Calculated properties

Al3 Co3 Nb2 in P4mm, #99 (uniaxially strained by +1.5% along [110]) was studied in r²SCAN, where its density of states N(E) averaged over approximately EF ± 0.2 eV equals 0.673 states/eV per atom, its energy relative to the unstrained structure equals 2.412 meV per atom and its uniaxial stress (tension positive) equals 3.952 GPa. Within r²SCAN, a (100) slab of C2 Ge5 Si3 in Imm2, #44 (7.2 Å slab) is found to have a density of states N(E) averaged over approximately EF ± 0.2 eV of 0.268 states/eV per atom. As1 B3 N2 in P3m1, #156 (fixed B3N2P cell) was studied in r²SCAN, where its density of states N(E) averaged over approximately EF ± 0.2 eV equals 0.075 states/eV per atom. Y3Ir2NiAl3 in P-62m was studied in HSE, where its density of states N(E) averaged over approximately EF ± 0.2 eV equals 0.472 states/eV per atom. Within SG4, Cr3Si-type Mo3Al (uniaxially strained by +1% along [111]) is found to have a density of states N(E) averaged over approximately EF ± 0.2 eV of 0.446 states/eV per atom, an energy relative to the unstrained structure of 1.266 meV per atom and a uniaxial stress (tension positive) of 2.865 GPa. BaSrMgGa2Bi4 in Cm was studied in r²SCAN (remark: doubtful), where its density of states N(E) averaged over approximately EF ± 0.2 eV equals 0.200 states/eV per atom. Within AM05, C2 N1 Ti3 in P-3m1, #164 (uniaxially strained by +2.4% along [1-100]) is found to have a density of states N(E) averaged over approximately EF ± 0.2 eV of 0.243 states/eV per atom. Within GGA-PBEsol, 1T-TaS2 in P-3m1 (+1% uniaxial strain along [11-20]) is found to have a density of states N(E) averaged over approximately EF ± 0.2 eV of 0.533 states/eV per atom and an average vF of 5.075 10⁵ m/s. LaPdGe2Si in I4mm (+2% biaxial strain in the (100) plane, other dimensions held) was studied in HSE, where its density of states N(E) averaged over approximately EF ± 0.2 eV equals 0.218 states/eV per atom and its direction-averaged in-plane stress σip (positive for tension) equals 4.240 GPa. Al3 Mo2 in I4/mmm, #139 was studied in HISS, where its density of states N(E) averaged over approximately EF ± 0.2 eV equals 0.257 states/eV per atom. Ga5N4Sb in R3m (+1% biaxial strain in the (0001) plane, other dimensions held) was studied in r²SCAN+rVV10, where its density of states N(E) averaged over approximately EF ± 0.2 eV equals 0.123 states/eV per atom, its energy relative to the unstrained structure equals 2.833 meV per atom and its direction-averaged in-plane stress σip (positive for tension) equals 3.274 GPa. Within optB88-vdW, a (100) slab of Au2 In1 Zn2 in I4/mmm, #139 (9.2 Å slab) is found to have a density of states N(E) averaged over approximately EF ± 0.2 eV of 0.360 states/eV per atom.